{"formula": "pyrochlore In2Ge2O7", "case": "native Ge interstitial, in the growth that favours it most", "xc": "r2SCAN with HSE06 band edges", "remark": "further charges may be stable", "formation energy with Fermi level at valence band top (charge +4) [eV]": -5.61, "formation energy with Fermi level at valence band top (charge 0) [eV]": 4.94}
{"formula": "C15H7NO3", "sg": "P21", "xc": "r2SCAN+rVV10 shifted to the HSE06 gap", "calculated onset above band gap [eV]": 0.00, "onset of direct absorption at 10 per μm [eV]": 2.14, "direct absorption at 589 nm [per μm]": 0.00, "efficiency of an ideal solar cell 0.5 μm thick by direct absorption [%]": 20.2}
{"formula": "P21/m Y2S3(10-1) on Pc Ag2ZnSiS4(010)", "xc": "r2SCAN+rVV10", "work of separation [J/m²]": 0.639, "shortest distance across [Å]": 2.32, "interface dipole [eV]": -0.350}
{"formula": "ordered K0.25Li0.75PaO3", "sg": "Im-3", "xc": "r²SCAN", "mean Bader charge (K) [e]": 0.82, "mean Bader charge (Li) [e]": 0.92, "mean Bader charge (Pa) [e]": 2.96, "mean Bader charge (O) [e]": -1.29}